Simulation summary

Ag1 La1 Ni1 P2 (P4/nmm, no. 129) by DFT-r2SCAN -> quadrupole coupling size (Ni) 5.30 MHz, highest NQR line (Ni) 2.65 MHz, field gradient Vzz (Ag) -0.91 ×10²¹ V/m², field gradient's asymmetry (Ag) 0.00
CaZnGa (P63/mmc) by DFT-r2SCAN -> quadrupole coupling size (Zn) 24.8 MHz, highest NQR line (Zn) 7.45 MHz, field gradient Vzz (Ga) 11.6 ×10²¹ V/m², field gradient's asymmetry (Ga) 0.00, quadrupole coupling size (Ga) 47.8 MHz, highest NQR line (Ga) 23.9 MHz
Ag1 Ge2 La1 Pd1 (I4̄m2, no. 119) by DFT-r2SCAN -> quadrupole coupling size (Ge) 26.1 MHz, highest NQR line (Ge) 4.34 MHz
Cu2 Ga3 La2 (C2/m, no. 12) by DFT-r2SCAN -> quadrupole coupling size (Cu) 8.02 MHz, highest NQR line (Cu) 4.07 MHz
Pt2 Sc1 Sr1 Zn1 (I4̄m2, no. 119) by DFT-r2SCAN -> quadrupole coupling size (Sc) 8.17 MHz, highest NQR line (Sc) 1.75 MHz, field gradient Vzz (Zn) 0.98 ×10²¹ V/m², field gradient's asymmetry (Zn) 0.00, quadrupole coupling size (Zn) 2.89 MHz, highest NQR line (Zn) 0.866 MHz
Cu4 Ge3 La2 Zn1 (P4̄m2, no. 115) by DFT-r2SCAN -> quadrupole coupling size (Zn) 7.04 MHz, highest NQR line (Zn) 2.11 MHz
Ga2 Ru3 Zr2 (C2/m, no. 12) by DFT-r2SCAN -> quadrupole coupling size (Ga) 35.6 MHz, highest NQR line (Ga) 17.8 MHz
Ag5 Ge2 O6 (P3̄1m, no. 162) by DFT-r2SCAN -> quadrupole coupling size (O) 4.82 MHz, highest NQR line (O) 1.43 MHz
BiTiS2 (P3m1) by r²SCAN+rVV10 -> quadrupole coupling size (Ti) 15.1 MHz, highest NQR line (Ti) 3.23 MHz
Au1 Ba1 La1 Te3 (P2₁/m, no. 11) by r²SCAN+rVV10 -> quadrupole coupling size (La) 12.2 MHz, highest NQR line (La) 2.53 MHz
Gd1 Ge1 Ni2 Si1 (I4mm, no. 107) by DFT-r2SCAN -> quadrupole coupling size (Ni) 1.29 MHz, highest NQR line (Ni) 0.702 MHz, field gradient Vzz (Ge) 6.24 ×10²¹ V/m², field gradient's asymmetry (Ge) 0.00, quadrupole coupling size (Ge) 29.6 MHz, highest NQR line (Ge) 4.93 MHz
S1 Te1 W1 (F4̄3m, no. 216) by DFT-r2SCAN -> quadrupole coupling size (S) 6.83 MHz, highest NQR line (S) 3.41 MHz
Nb1 Pd1 Rh1 Ru1 (Pmmm, no. 47) by DFT-r2SCAN -> quadrupole coupling size (Ru) 46.0 MHz, highest NQR line (Ru) 13.3 MHz, field gradient Vzz (Rh) 2.95 ×10²¹ V/m², field gradient's asymmetry (Rh) 0.77, field gradient Vzz (Pd) -2.16 ×10²¹ V/m², field gradient's asymmetry (Pd) 0.66
Bi2 La1 Pd7 (I4/mmm, no. 139) by DFT-r2SCAN -> quadrupole coupling size (Bi) 170 MHz, highest NQR line (Bi) 28.3 MHz
Co3 Cu1 Sc2 (R3̄m, no. 166) by DFT-r2SCAN -> quadrupole coupling size (Co) 16.3 MHz, highest NQR line (Co) 3.44 MHz, field gradient Vzz (Cu) -6.11 ×10²¹ V/m², field gradient's asymmetry (Cu) 0.00, quadrupole coupling size (Cu) 32.5 MHz, highest NQR line (Cu) 16.3 MHz
I7 Na2 Rb1 Sn2 (Imm2, no. 44) by r²SCAN+rVV10 -> quadrupole coupling size (Na) 0.194 MHz, highest NQR line (Na) 0.109 MHz, field gradient Vzz (Sn) 1.37 ×10²¹ V/m², field gradient's asymmetry (Sn) 0.26
Ni1 Rb2 Se4 Ta1 (Fddd, no. 70) by r²SCAN+rVV10 -> quadrupole coupling size (Ni) 66.2 MHz, highest NQR line (Ni) 33.2 MHz, field gradient Vzz (Ta) -18.8 ×10²¹ V/m², field gradient's asymmetry (Ta) 0.54, quadrupole coupling size (Ta) 1443 MHz, highest NQR line (Ta) 300 MHz
As1 Ca3 Sb1 (Cmce, no. 64) by r²SCAN+rVV10 -> quadrupole coupling size (As) 41.7 MHz, highest NQR line (As) 22.0 MHz
B1 Ge1 Zr3 (Cmcm, no. 63) by DFT-r2SCAN -> quadrupole coupling size (B) 0.390 MHz, highest NQR line (B) 0.196 MHz
Al1 Ga2 Ni4 Zr1 (R3̄m, no. 166) by DFT-r2SCAN -> quadrupole coupling size (Ga) 26.1 MHz, highest NQR line (Ga) 13.0 MHz, field gradient Vzz (Al) -0.48 ×10²¹ V/m², field gradient's asymmetry (Al) 0.00, quadrupole coupling size (Al) 1.69 MHz, highest NQR line (Al) 0.508 MHz
TiNbIn (C2/m) by DFT-r2SCAN -> quadrupole coupling size (Nb) 68.9 MHz, highest NQR line (Nb) 11.5 MHz, field gradient Vzz (In) -12.8 ×10²¹ V/m², field gradient's asymmetry (In) 0.08, quadrupole coupling size (In) 239 MHz, highest NQR line (In) 39.8 MHz
Ge1 S4 Se4 V4 (F4̄3m, no. 216) by DFT-r2SCAN -> quadrupole coupling size (S) 21.0 MHz, highest NQR line (S) 10.5 MHz
Cr3 Ga1 Mn2 O8 (R3̄m, no. 166) by r²SCAN+U -> quadrupole coupling size (Ga) 11.1 MHz, highest NQR line (Ga) 5.54 MHz, field gradient Vzz (Cr) -2.06 ×10²¹ V/m², field gradient's asymmetry (Cr) 0.02, quadrupole coupling size (Cr) 7.48 MHz, highest NQR line (Cr) 3.74 MHz
Hf1 K2 S2 Se1 (Cmcm, no. 63) by r²SCAN+rVV10 -> quadrupole coupling size (S) 0.356 MHz, highest NQR line (S) 0.195 MHz